First-principles data

According to DFT-r2SCAN, monoclinic B2CaO13S3 (No. 11) has a unit cell volume (Z = 2) of 429.4 Å³.

At the GFN1-xTB (tight binding) level, orthorhombic AsB3P2 (No. 25) shows a cell volume V of 148.0 Å³ and a number of formula units Z of 2.

At the r2SCAN+SOC level, RuRh2Pd (P4/mmm) shows a volume of the unit cell (Z = 1) of 55.86 Å³ and a volume per atom of 13.96 Å³.

According to rVV10, antifluorite sodium monosulfide has a unit-cell volume of 277.2 Å³ and a number of atoms in the cell of 12.